Computed values

* Nb6VAu in Cmmm: r²SCAN log moment slope with log volume 8.60, hydrostatic bulk modulus 176 GPa
* Ni3Pt2Ga2 in C2/m: r²SCAN log moment slope with log volume 3.85, hydrostatic bulk modulus 190 GPa
* MnAu2Zn3 in Cmmm: r²SCAN log moment slope with log volume 0.44, hydrostatic bulk modulus 120 GPa
* Fe2RhO6 in P42/mnm: r2SCAN+U log moment slope with log volume 0.44, hydrostatic bulk modulus 201 GPa
* Ti4PdBi2 in I4/mcm: r²SCAN log moment slope with log volume 1.21, hydrostatic bulk modulus 82.8 GPa
* Cu2CrTe4 in I-42m: r2SCAN+rVV10 log moment slope with log volume 0.08, hydrostatic bulk modulus 26.4 GPa
* ZrTi2V in P4/mmm: r²SCAN log moment slope with log volume 1.09, hydrostatic bulk modulus 107 GPa
* Ti7Rh in Immm: r²SCAN log moment slope with log volume 3.94
* TaFe4Au in F-43m: r²SCAN log moment slope with log volume 1.10, hydrostatic bulk modulus 165 GPa
* MnRh4Ir in Cmmm: r²SCAN log moment slope with log volume 1.53, hydrostatic bulk modulus 250 GPa
* CrTa2S6 in C2/m: r2SCAN+rVV10 log moment slope with log volume 0.25, hydrostatic bulk modulus 33.1 GPa
* BaMn4O8 in I4/m: r2SCAN+U log moment slope with log volume 0.45, hydrostatic bulk modulus 166 GPa
* La8CoNi2 in C2/m: r²SCAN log moment slope with log volume 6.05, hydrostatic bulk modulus 24.6 GPa
* LiFeP in P4/nmm: r²SCAN log moment slope with log volume 1.38, hydrostatic bulk modulus 51.9 GPa
* Ta2CrFe in Fm-3m: r²SCAN log moment slope with log volume 8.88, hydrostatic bulk modulus 230 GPa
* Nb4MoSe9S in R3m: r2SCAN+rVV10 log moment slope with log volume 0.93, hydrostatic bulk modulus 36.1 GPa